DFT results

formula & symmetry & theory & interband contribution to ε2 at 0.5 eV & interband contribution to ε2 at 0.75 eV & interband contribution to ε2 at 1 eV & interband contribution to ε2 at 1.25 eV & interband contribution to ε2 at 1.5 eV & interband contribution to ε2 at 2 eV \\
\hline
ScNi4Zn8 & I4/mmm & r2SCAN & 70 & 38 & 24 & 17 & 14 & 18 \\
Ca2In5Bi5 & #12 & r²SCAN+rVV10 & 79 & 66 & 58 & 43 & 35 & 26 \\
RuPtAl2 & #123 & r2SCAN & 6.7 & 10 & 16 & 19 & 18 & 18 \\
La2PdSn & #38 & r2SCAN & 45 & 41 & 30 & 28 & 21 & 16 \\